Ga2AsSb (P3m1), +2.4% uniaxial strain along [11-20] | GGA-PBEsol | wavenumber of the lowest-lying optical phonon at the Brillouin zone centre (negative if imaginary): 36.06 cm⁻¹
Tb2Os3Si5 (P4/mnc) | r²SCAN | Fermi-level DOS projected onto Tb 5d orbitals (per eV per Tb atom): 0.30 | Fermi-level DOS projected onto Os 5d orbitals (per eV per Os atom): 0.37 | Fermi-level DOS projected onto Si 3p orbitals (per eV per Si atom): 0.13